Simulation summary

PET-OMat, by thermodynamic integration gives Sc3Ge in Pnma a melting point by a universal potential of 1090 K, a heat of fusion by a universal potential of 28.4 kJ/mol and a change of volume on melting by a universal potential of -0.8 %.

PET-MAD, by thermodynamic integration gives MgSi in P2<sub>1</sub>/m a melting point by a universal potential of 958 K, a heat of fusion by a universal potential of 29.8 kJ/mol and a change of volume on melting by a universal potential of 4.4 %.

PET-OMat, by thermodynamic integration predicts that CeTiGe in I4/mmm has a melting point by a universal potential of 1301 K, a heat of fusion by a universal potential of 48.3 kJ/mol and a change of volume on melting by a universal potential of -1.2 %.

PET-MAD, by thermodynamic integration gives ZrPt8 in I4/mmm a melting point by a universal potential of 1580 K, a heat of fusion by a universal potential of 193.5 kJ/mol and a change of volume on melting by a universal potential of 6.1 %.

PET-MAD, by thermodynamic integration predicts that orthorhombic palladium monosilicide (PdSi) has a melting point by a universal potential of 1085 K, a heat of fusion by a universal potential of 42.0 kJ/mol and a change of volume on melting by a universal potential of 4.8 %. Experimentally, it has a melting point of 901 °C.

PET-OMat, by thermodynamic integration gives NiPd2Te2 in Ibam a melting point by a universal potential of 724 K, a heat of fusion by a universal potential of 61.0 kJ/mol and a change of volume on melting by a universal potential of 6.4 %.

PET-MAD, by thermodynamic integration predicts that Ca2Au3Ga6 in P-62m has a melting point by a universal potential of 783 K, a heat of fusion by a universal potential of 123 kJ/mol and a change of volume on melting by a universal potential of 1.4 %.

PET-MAD, by thermodynamic integration predicts that ZrMoGe in Pnma has a melting point by a universal potential of 2237 K, a heat of fusion by a universal potential of 138.6 kJ/mol and a change of volume on melting by a universal potential of 7.2 %.

PET-OMat, by thermodynamic integration predicts that Sm2Au9Al14 in I4/mmm has a melting point by a universal potential of 1039 K, a heat of fusion by a universal potential of 505 kJ/mol and a change of volume on melting by a universal potential of 1.8 %.

PET-MAD, by thermodynamic integration predicts that BiSc3Te2 in Immm has a melting point by a universal potential of 1660 K, a heat of fusion by a universal potential of 126.6 kJ/mol and a change of volume on melting by a universal potential of 8.1 %.

PET-MAD, by thermodynamic integration predicts that D03 Ta<sub>3</sub>W has a melting point by a universal potential of 2463 K, a heat of fusion by a universal potential of 148.0 kJ/mol and a change of volume on melting by a universal potential of 4.4 %.

PET-MAD, by thermodynamic integration predicts that ordered Sr<sub>0.75</sub>Ca<sub>0.25</sub>Bi<sub>3</sub> in Im-3m has a melting point by a universal potential of 640 K, a heat of fusion by a universal potential of 31.6 kJ/mol and a change of volume on melting by a universal potential of 8.8 %.

PET-MAD, by thermodynamic integration predicts that Zr<sub>2</sub>CuGe<sub>2</sub> in C2/m has a melting point by a universal potential of 1768 K, a heat of fusion by a universal potential of 136.0 kJ/mol and a change of volume on melting by a universal potential of 6.3 %.

PET-OMat, by thermodynamic integration gives Zr<sub>2</sub>Co<sub>3</sub>Si<sub>5</sub> in Ibam a melting point by a universal potential of 1669 K, a heat of fusion by a universal potential of 285 kJ/mol and a change of volume on melting by a universal potential of 5.8 %.

PET-OMat, by thermodynamic integration gives CoNi<sub>7</sub>Si<sub>8</sub> in P-1 a melting point by a universal potential of 1080 K, a heat of fusion by a universal potential of 274 kJ/mol and a change of volume on melting by a universal potential of 1.8 %.

PET-OMAD, by thermodynamic integration gives Sc<sub>5</sub>Pd<sub>2</sub>Sb in I4/mcm a melting point by a universal potential of 1146 K, a heat of fusion by a universal potential of 82.4 kJ/mol and a change of volume on melting by a universal potential of 1.1 %.

PET-MAD, by thermodynamic integration gives anticotunnite magnesium silicide (Mg2Si) a melting point by a universal potential of 1172 K, a heat of fusion by a universal potential of 56.1 kJ/mol and a change of volume on melting by a universal potential of 7.3 %. In experiments on Mg2Si (Fm-3m), the melting point is 1102 °C (congruent, thermal analysis).

PET-MAD, by thermodynamic integration gives Rh<sub>2</sub>Sb in Pnma a melting point by a universal potential of 1554 K, a heat of fusion by a universal potential of 53.7 kJ/mol and a change of volume on melting by a universal potential of 6.9 %. As measured, Rh2Sb (Pnma) has a melting point of 1440 °C (congruent, approximate).